First-principles data

crystal & symmetry & case & functional & remark & result & measured \\
\hline
SrAl2Te4 & I422 & - & r2SCAN & - & entropy at 298.15 K 286.09 J/(mol K) & - \\
Sc₃Rh₂ & P3̄m1 & - & PBEsol+DMFT & - & γ 9.360 mJ/(mol K²) & - \\
Ta₂Zn₃Al & P6₃/mmc & - & r2SCAN & - & ΔE_hull 0.0 meV/atom; crystal binding energy relative to isolated atoms 4.24 eV per atom; electronic density of states at the Fermi level N(EF) 0.40 per eV per atom; Sommerfeld parameter γ from the bare DOS at EF 5.64 mJ/(mol K²); ρ 10.99 g/cm^3; formation enthalpy with spin-orbit coupling -0.258 eV per atom & - \\
Mn₂FeAl & Imm2 & - & r2SCAN & - & ΔE_hull 25 meV/atom; crystal binding energy relative to isolated atoms 3.84 eV per atom; electronic density of states at the Fermi level N(EF) 0.42 per eV per atom; Sommerfeld parameter γ from the bare DOS at EF 3.96 mJ/(mol K²); ρ 6.18 g/cm^3 & - \\
HfTiGe & Ima2 & - & PBEsol+DMFT & - & γ 3.774 mJ/(mol K²) & - \\
Sr₂Au₃Zn₂ & Cmcm & - & r2SCAN & - & ΔE_hull 2 meV/atom; crystal binding energy relative to isolated atoms 3.04 eV per atom; electronic density of states at the Fermi level N(EF) 0.39 per eV per atom; Sommerfeld parameter γ from the bare DOS at EF 6.37 mJ/(mol K²); ρ 9.19 g/cm^3; formation enthalpy with spin-orbit coupling -0.647 eV per atom & - \\
ordered W₀.₅Mo₀.₅Pt & P4/mmm & - & PET-OMAD-S (machine-learned potential) & - & entropy at 298.15 K 73.16 J/(mol K) & - \\
PbGe₅₃ & F4̄3m & element: Pb & r2SCAN, harmonic, at constant volume & - & harmonic heat capacity at 298 K by r2SCAN 1242 J/(mol K) & - \\
K₃I₂Br & P3̄m1 & - & r2SCAN+rVV10 & - & isochoric heat capacity CV at T = 50 K 92.4 J/(mol K); isochoric heat capacity CV at T = 100 K 130.2 J/(mol K); isochoric heat capacity CV at T = 200 K 144.6 J/(mol K); isochoric heat capacity CV at T = 298 K 147.0 J/(mol K); isochoric heat capacity CV at T = 600 K 148.8 J/(mol K); isochoric heat capacity CV at T = 1000 K 149.4 J/(mol K) & - \\
cubic InN & - & - & PBEsol & - & mean linear thermal expansivity at room temperature 3.872 ppm/°C; mean Gruneisen parameter ⟨γ⟩ (300 K) 0.748; constant-pressure heat capacity (Cp) at room temperature 39.32 J/(mol K); entropy at 298.15 K 45.86 J/(mol K) & InN (P63mc): linear thermal expansion coefficient 3.83 10⁻⁶/K, heat capacity 9.96 cal/(mol K) (298.15 K); InN (hexagonal, P63mc): standard entropy 43.5 J/(mol K) (298 K) \\
SnSi₂ & C2/m & - & PBEsol & - & lowest zone-centre optic mode frequency (negative when imaginary) 66.24 cm-1; mean linear thermal expansivity at room temperature 3.062 ppm/°C; mean Gruneisen parameter ⟨γ⟩ (300 K) 0.442; constant-pressure heat capacity (Cp) at room temperature 64.92 J/(mol K); entropy at 298.15 K 83.67 J/(mol K) & - \\
Tl₃Pb₂BiSe₆ & C2/m & - & r2SCAN+rVV10 & - & ΔE_hull 36 meV/atom; crystal binding energy relative to isolated atoms 3.15 eV per atom; electronic density of states at the Fermi level N(EF) 0.46 per eV per atom; Sommerfeld parameter γ from the bare DOS at EF 13.0 mJ/(mol K²); ρ 8.36 g/cm^3; formation enthalpy with spin-orbit coupling -0.399 eV per atom & - \\
K₃AgCu₂F₉ & P3̄m1 & - & r2SCAN & - & ΔE_hull 14 meV/atom; crystal binding energy relative to isolated atoms 3.69 eV per atom; electronic density of states at the Fermi level N(EF) 0.05 per eV per atom; Sommerfeld parameter γ from the bare DOS at EF 1.8 mJ/(mol K²); ρ 4.14 g/cm^3 & - \\
Ti₃S₅Te & P31m & - & PBEsol+DMFT & - & γ 3.015 mJ/(mol K²) & - \\
CuInSnSe₄ & I4̄ & - & r2SCAN+rVV10 & - & S_vib at 50 K 46.2 J/(mol K); S_vib at 100 K 114.1 J/(mol K); S_vib at 200 K 213.5 J/(mol K); S_vib at 298 K 278.6 J/(mol K); S_vib at 600 K 398.3 J/(mol K); S_vib at 1000 K 486.5 J/(mol K) & - \\
AgSnTeO₆ & C2/c & - & r2SCAN & - & S_vib at 50 K 14.4 J/(mol K); S_vib at 100 K 48.6 J/(mol K); S_vib at 200 K 117.0 J/(mol K); S_vib at 298 K 177.3 J/(mol K); S_vib at 600 K 309.6 J/(mol K); S_vib at 1000 K 418.5 J/(mol K) & - \\
Ba2SrInO & P4/mmm & - & r2SCAN+rVV10 & - & ΔE_hull 31 meV/atom; crystal binding energy relative to isolated atoms 3.83 eV per atom; electronic density of states at the Fermi level N(EF) 0.36 per eV per atom; Sommerfeld parameter γ from the bare DOS at EF 4.25 mJ/(mol K²); ρ 5.26 g/cm^3 & - \\
amorphous Ge26Ag7Te43Se24 & - & - & r2SCAN+rVV10 & a learned potential made the glass & vibrational entropy at room temperature 5.46 k_B per atom; zero-point energy 21.8 meV/atom & - \\
Y₆Pt₅Ag & Immm & - & r2SCAN & - & ΔE_hull 59 meV/atom; crystal binding energy relative to isolated atoms 5.79 eV per atom; electronic density of states at the Fermi level N(EF) 0.58 per eV per atom; Sommerfeld parameter γ from the bare DOS at EF 16.4 mJ/(mol K²); ρ 10.43 g/cm^3; formation enthalpy with spin-orbit coupling -1.101 eV per atom & - \\
Fe₂IrCu & P4/mmm & - & r2SCAN & - & ΔE_hull 128 meV/atom; crystal binding energy relative to isolated atoms 5.09 eV per atom; electronic density of states at the Fermi level N(EF) 0.59 per eV per atom; Sommerfeld parameter γ from the bare DOS at EF 5.56 mJ/(mol K²); ρ 11.85 g/cm^3; formation enthalpy with spin-orbit coupling -0.003 eV per atom & - \\
ScRh2Sb & Fm-3m & - & r2SCAN & - & ΔE_hull 66 meV/atom; crystal binding energy relative to isolated atoms 5.19 eV per atom; electronic density of states at the Fermi level N(EF) 0.92 per eV per atom; Sommerfeld parameter γ from the bare DOS at EF 8.68 mJ/(mol K²); ρ 9.36 g/cm^3; formation enthalpy with spin-orbit coupling -0.818 eV per atom & - \\
Hf4CN3 & Pmmm & - & r2SCAN & - & lowest zone-centre optic mode frequency (negative when imaginary) 106.4 cm-1; mean linear thermal expansivity at room temperature 6.011 ppm/°C; mean Gruneisen parameter ⟨γ⟩ (300 K) 1.810; constant-pressure heat capacity (Cp) at room temperature 158.88 J/(mol K); entropy at 298.15 K 172.80 J/(mol K) & - \\
Ag₅In₃ & C2/c & - & r2SCAN & - & ΔE_hull 22 meV/atom; crystal binding energy relative to isolated atoms 2.73 eV per atom; electronic density of states at the Fermi level N(EF) 0.29 per eV per atom; Sommerfeld parameter γ from the bare DOS at EF 5.60 mJ/(mol K²); ρ 9.51 g/cm^3 & - \\
Y₃NiIr & C2/m & - & r2SCAN & - & ΔE_hull 32 meV/atom; crystal binding energy relative to isolated atoms 5.40 eV per atom; electronic density of states at the Fermi level N(EF) 0.81 per eV per atom; Sommerfeld parameter γ from the bare DOS at EF 9.50 mJ/(mol K²); ρ 7.44 g/cm^3; formation enthalpy with spin-orbit coupling -0.569 eV per atom & - \\